Simulation summary

Calculations on Nb$_3$Ru in Immm, No. 71 with HSE06 hybrid DFT yield a volume of the conventional unit cell of 132.6 Å³, a number of atoms in the cell of 8 and a volume per atom of 16.57 Å³. With SevenNet-l3i5+D3(BJ) (machine-learned potential), we obtain for selenium in P3$_1$21, No. 152 a unit cell volume (3 atoms) of 76.00 Å³ and a volume per atom of 25.33 Å³. With PET-OMAD-S (machine-learned potential), we obtain for Cd$_3$STe$_2$ in P3m1, No. 156 a cell volume V of 185.2 Å³ and a number of atoms in the cell of 6. Calculations on TiMoS$_4$ in P-6m2, No. 187 with r2SCAN+D3(BJ) yield a unit-cell volume of 110.8 Å³ and a number of formula units Z of 1.